crystal  space group  case  method  result
Ta2V0.75Cr0.25O6  P42/mnm, No. 136  random alloy  r2SCAN+U  mean nearest-neighbor V–O bond distance 2.12 Å; mean nearest-neighbor Cr–O bond distance 2.13 Å
SrAlIn3  I4/mmm, No. 139  random alloy  r²SCAN  mean separation between nearest-neighbor aluminum atoms 2.71 Å; mean nearest-neighbor Al–In bond distance 2.82 Å; mean separation between nearest-neighbor indium atoms 2.93 Å
Si0.969Ti0.031C  F-43m  random alloy  r²SCAN  mean nearest-neighbor Si–C bond distance 1.89 Å; mean nearest-neighbor Ti–C bond distance 2.01 Å
Cu2Cd0.917Zn0.083GeSe4  I-42m  random alloy  r²SCAN  mean nearest-neighbor Cd–Se bond distance 2.66 Å; mean nearest-neighbor Zn–Se bond distance 2.50 Å